First-principles data

compound; symmetry; case; method; result
Cu2HgSiSe4; I-42m; -; r2SCAN; "vibrational entropy at 50 K 53.6 J/(mol K); vibrational entropy at 100 K 126.4 J/(mol K); vibrational entropy at 200 K 235.2 J/(mol K); vibrational entropy at 298 K 307.2 J/(mol K); vibrational entropy at 600 K 442.4 J/(mol K); vibrational entropy at 1000 K 543.2 J/(mol K)"
tetragonal Ca2SnBi; P4/mmm; -; r²SCAN+rVV10; "hull distance 100 meV atom⁻¹; energy of cohesion 3.38 eV per atom; total DOS at the Fermi energy 0.37 per eV per atom; bare Sommerfeld coefficient 3.52 mJ/(mol K²); theoretical density 5.86 g/cm³; formation energy E_f calculated with spin–orbit coupling (SOC) -0.763 eV per atom"
monoclinic CuAl5; C2/m; -; r2SCAN; "lowest optical phonon frequency at Γ (imaginary shown as negative) 110.5 cm⁻¹; orientation-averaged linear thermal expansion coefficient αL(300 K) 17.14 10⁻⁶/K; overall Grueneisen parameter (T = 300 K) 2.076; Cp (300 K) 141.42 J/(mol K); entropy (298.15 K) 167.82 J/(mol K)"
Ba7CaIr2O12; R32; -; r2SCAN; "vibrational entropy at 50 K 64 J/(mol K); vibrational entropy at 100 K 194 J/(mol K); vibrational entropy at 200 K 425 J/(mol K); vibrational entropy at 298 K 603 J/(mol K); vibrational entropy at 600 K 957 J/(mol K); vibrational entropy at 1000 K 1230 J/(mol K)"
ZrWMoN2; Cc; (010) surface, 10.4 Å film; PBEsol+DMFT; electronic specific heat coefficient 5.720 mJ/(mol K²)
orthorhombic ScZr5CuTe2; Amm2; element: Te; r²SCAN+rVV10, harmonic, at constant volume; harmonic vibrational heat capacity at 298 K calculated with r2SCAN 213.3 J/(mol K)
triclinic VTc2Se4; P1; -; r2SCAN; "hull distance 0.0 meV atom⁻¹; energy of cohesion 4.63 eV per atom; total DOS at the Fermi energy 0.08 per eV per atom; bare Sommerfeld coefficient 1.33 mJ/(mol K²); theoretical density 6.33 g/cm³"
orthorhombic TaRuP; Pnma; -; PBEsol+DMFT; electronic specific heat coefficient 1.653 mJ/(mol K²)
hexagonal EuRh3B2; P6/mmm; -; r2SCAN; "hull distance 0.0 meV atom⁻¹; energy of cohesion 5.82 eV per atom; total DOS at the Fermi energy 0.42 per eV per atom; bare Sommerfeld coefficient 6.00 mJ/(mol K²); theoretical density 10.04 g/cm³"
monoclinic KCu3Cl6; C2/m; -; r2SCAN; "hull distance 38 meV atom⁻¹; energy of cohesion 3.03 eV per atom; total DOS at the Fermi energy 0.29 per eV per atom; bare Sommerfeld coefficient 6.9 mJ/(mol K²); theoretical density 3.29 g/cm³"
tetragonal Ti3Fe4Ga; P4/mmm; -; r2SCAN; "hull distance 127 meV atom⁻¹; energy of cohesion 4.62 eV per atom; total DOS at the Fermi energy 0.61 per eV per atom; bare Sommerfeld coefficient 11.52 mJ/(mol K²); theoretical density 6.74 g/cm³"
hexagonal Cu2Ga2S5; P6_3/mmc; -; PBEsol+DMFT; electronic specific heat coefficient 7.569 mJ/(mol K²)